Computed values

formula & space group & method & result \\
\hline
tetragonal BaZnIn$_{2}$Sn & No. 107 & r2SCAN & energy above hull 7 meV/atom; cohesive energy 2.80 eV/atom; states at Fermi level 0.21 per eV per atom; unenhanced Sommerfeld coefficient 2.50 mJ/(mol K²); density 6.58 g/cm³; formation energy with spin-orbit coupling -0.486 eV/atom \\
Tl2Cu3CrF12 & C2/m & r²SCAN+U & energy above hull 32 meV/atom; states at Fermi level 0.10 per eV per atom; unenhanced Sommerfeld coefficient 4.1 mJ/(mol K²); density 5.55 g/cm³; formation energy with spin-orbit coupling -2.119 eV/atom \\
orthorhombic Y$_{3}$Pd$_{4}$Ge$_{4}$ & No. 71 & r2SCAN & energy above hull 0.0 meV/atom; cohesive energy 4.98 eV/atom; states at Fermi level 0.56 per eV per atom; unenhanced Sommerfeld coefficient 14.4 mJ/(mol K²); density 7.95 g/cm³ \\
monoclinic V$_{6}$Mo$_{2}$Mn & No. 12 & r2SCAN & energy above hull 62 meV/atom; cohesive energy 4.78 eV/atom; states at Fermi level 0.89 per eV per atom; unenhanced Sommerfeld coefficient 18.81 mJ/(mol K²); density 7.55 g/cm³ \\